DFT results

orthorhombic Mg6ZrSn [Amm2] by r²SCAN → number of electrons per f.u. not assigned to any atom 0.65
orthorhombic YZr2In [Cmcm] by r²SCAN → number of electrons per f.u. not assigned to any atom 0.15